First-principles data

r2SCAN+rVV10 run on C4H3BrN2O (space group P2_1/c, #14) finished: Br NQCC (absolute value) = 604 MHz, highest NQR transition frequency for Br = 302 MHz
B1WC run on BiGaO3 (space group Pcca) finished: calculated energy gap = 3.0 eV
r2SCAN+rVV10 run on Ce1 K2 Li2 Se4 (space group C2/m, #12) finished: K/G = 1.80, compressional wave velocity = 3.75 km s⁻¹, shear wave velocity = 2.12 km s⁻¹, average sound velocity = 2.36 km s⁻¹, TD = 237 K, lower limit of lattice thermal conductivity = 0.51 W/m·K
r2SCAN run on Al3 Cu3 Sc2 Zr1 (space group Amm2, #38) finished: B0 = 114 GPa
r2SCAN+U run on NiPtPoO6 (space group P42nm) finished: absolute value of the spin moment μS at the Ni site (SOC included) = 1.64 μ_B
r2SCAN run on Mg3CdO4 (space group Pmn21), Ga substituting for Mg (site 1 of 2), 1 in 12 finished: calculated largest eigenvalue gap in the neighborhood of the Fermi level = 2.478 eV, calculated electronic gap between occupied and empty levels = 0.000 eV
r2SCAN+rVV10 run on Sc2O3 (100) [Ia-3]/BaS (100) [Fm-3m] interface finished: interfacial work of separation = 1.19 J/m2, shortest interatomic distance across the interface = 2.46 Å, interfacial dipole shift = -0.272 eV
r2SCAN+rVV10 run on Ba4Si2Te5Se3 (space group P1) finished: shear modulus = 14.5 GPa, Young's modulus = 37.4 GPa, Poisson coefficient = 0.29, mass per unit volume = 5.13 g/cm3, modulus of hydrostatic compression = 29.0 GPa, elastic anisotropy index Aᵁ = 1.5
r2SCAN run on YbBPO5 (space group P3221) finished: E_above_hull = 71 meV per atom, cohesive energy of the solid = 6.03 eV atom⁻¹, mass per unit volume = 5.66 g/cm3, formation energy E_f calculated with spin–orbit coupling (SOC) = -2.790 eV atom⁻¹
SevenNet-0+D3(BJ) (machine-learned potential) run on Bi4 Sb2 Se4 Te5 (space group Cm, #8) (remark: without LO-TO splitting) finished: maximum zone-center phonon frequency (no LO-TO splitting) = 172 cm-1
HSE06 run on Ta2 Te6 W1 (space group C2/m, #12) finished: calculated energy gap = 0.0 eV
r2SCAN run on amorphous Mo72Ti16Y12 (remark: a learned potential made the glass; some cells are partly ordered; this method failed its lab check) finished: total thermal conductivity κ_tot at 600 K = 12.2 W/m·K